- rorisite (CaClF) in P4/nmm, #129: r2SCAN quadrupole coupling size (Cl) 4.37 MHz, highest NQR line (Cl) 2.19 MHz, field gradient Vzz (F) 0.60 ×10²¹ V/m², field gradient's asymmetry (F) 0.00
- Ca2MgSn3Te6 in C2/m: r²SCAN+rVV10 quadrupole coupling size (Mg) 2.77 MHz, highest NQR line (Mg) 0.828 MHz
- KSr2NbO5 in Immm: r2SCAN quadrupole coupling size (Sr) 44.9 MHz, highest NQR line (Sr) 7.25 MHz, field gradient Vzz (Nb) -7.38 ×10²¹ V/m², field gradient's asymmetry (Nb) 0.57, quadrupole coupling size (Nb) 57.1 MHz, highest NQR line (Nb) 9.26 MHz
- PbFCl-type EuOCl: r2SCAN quadrupole coupling size (Cl) 2.72 MHz, highest NQR line (Cl) 1.36 MHz
- RbBe2(BO3)F2 in R32, #155: r2SCAN quadrupole coupling size (Be) 0.210 MHz, highest NQR line (Be) 0.105 MHz, field gradient Vzz (B) 2.62 ×10²¹ V/m², field gradient's asymmetry (B) 0.00, quadrupole coupling size (B) 2.57 MHz, highest NQR line (B) 1.28 MHz
- La2CuTiO6 in P21/c, #14: r²SCAN+U quadrupole coupling size (Cu) 123 MHz, highest NQR line (Cu) 61.6 MHz, field gradient Vzz (Ti) 2.34 ×10²¹ V/m², field gradient's asymmetry (Ti) 0.91, quadrupole coupling size (Ti) 14.0 MHz, highest NQR line (Ti) 2.73 MHz
- LiCdInCl6 in P-31c, #163: r2SCAN quadrupole coupling size (Cl) 26.1 MHz, highest NQR line (Cl) 14.2 MHz
- BaAu4Ga2Al in R-3m, #166: r2SCAN quadrupole coupling size (Ga) 30.4 MHz, highest NQR line (Ga) 15.2 MHz, field gradient Vzz (Al) 0.36 ×10²¹ V/m², field gradient's asymmetry (Al) 0.00, quadrupole coupling size (Al) 1.28 MHz, highest NQR line (Al) 0.385 MHz
- ScMoGa in Imma, #74: r2SCAN quadrupole coupling size (Mo) 3.74 MHz, highest NQR line (Mo) 1.11 MHz, field gradient Vzz (Ga) 12.4 ×10²¹ V/m², field gradient's asymmetry (Ga) 0.56, quadrupole coupling size (Ga) 51.2 MHz, highest NQR line (Ga) 26.9 MHz
- CsBe2AcF8 in R-3, #148: r2SCAN quadrupole coupling size (Be) 0.520 MHz, highest NQR line (Be) 0.260 MHz, field gradient Vzz (Ac) -1.18 ×10²¹ V/m², field gradient's asymmetry (Ac) 0.00
- V8Cr2Mn in C2/m, #12: r2SCAN quadrupole coupling size (Mn) 4.10 MHz, highest NQR line (Mn) 1.18 MHz
- CsK2CuO2 in I4/mmm, #139: r2SCAN quadrupole coupling size (K) 8.59 MHz, highest NQR line (K) 4.30 MHz, field gradient Vzz (Cu) -10.1 ×10²¹ V/m², field gradient's asymmetry (Cu) 0.00, quadrupole coupling size (Cu) 53.7 MHz, highest NQR line (Cu) 26.9 MHz
- ScNb2Mn9 in C2/m, #12: r2SCAN quadrupole coupling size (Nb) 15.0 MHz, highest NQR line (Nb) 2.33 MHz
- LaNi3ZnAl in P2/m, #10: r2SCAN quadrupole coupling size (Zn) 17.6 MHz, highest NQR line (Zn) 5.26 MHz, field gradient Vzz (Al) 2.33 ×10²¹ V/m², field gradient's asymmetry (Al) 0.30, quadrupole coupling size (Al) 8.27 MHz, highest NQR line (Al) 2.44 MHz
- Dion–Jacobson layered perovskite CsLaNb2O7: r2SCAN quadrupole coupling size (La) 18.4 MHz, highest NQR line (La) 3.95 MHz, field gradient Vzz (Nb) -5.48 ×10²¹ V/m², field gradient's asymmetry (Nb) 0.00, quadrupole coupling size (Nb) 42.4 MHz, highest NQR line (Nb) 7.06 MHz
- V2MnB2 in Immm, #71: r2SCAN quadrupole coupling size (Mn) 11.1 MHz, highest NQR line (Mn) 3.25 MHz, field gradient Vzz (B) 0.21 ×10²¹ V/m², field gradient's asymmetry (B) 0.58, quadrupole coupling size (B) 0.210 MHz, highest NQR line (B) 0.111 MHz